{"compound": "CuBe2GaSe4", "space_group": "I-42m", "method": "r2SCAN", "frequency of the most intense Raman mode [1/cm]": 213, "integrated intensity of the strongest Raman line as a percentage of the total": 33, "scattering efficiency of the strongest Raman line [×10⁻⁹ per cm per sr]": 1500, "Raman efficiency (total) [×10⁻⁹ per cm per sr]": 4600, "average electronic dielectric constant": 6.97}
{"compound": "Ca2N2At", "space_group": "C2/c", "method": "r2SCAN", "DOS effective mass md* of the conduction band [m₀]": 3.6, "effective DOS Nc (T = 300 K) [cm⁻³]": 1.7e+20, "energy of the next same-spin conduction band above the lowest conduction band [eV]": 0.16, "mh [m₀]": 2.2, "density of states effective mass of holes [m₀]": 3.4, "VB effective density of states at 300 K [cm⁻³]": 1.6e+20}
{"compound": "Sr2Ir4Sn3Ge", "space_group": "P-4m2", "method": "r2SCAN", "absorption cross section per unit volume of a small sphere in water from 400 to 700 nm [μm²/μm³]": 24, "absorption cross section per unit volume of a small sphere in water from 700 to 1350 nm [μm²/μm³]": 5.3}
{"compound": "trigonal HfS2(0001)/tetragonal AgAlS2(110) junction", "method": "r2SCAN+rVV10", "work of separation W_sep [J/m^2]": 0.205, "shortest distance across the interface [Å]": 3.33, "dipole potential step across the interface [eV]": -0.0145}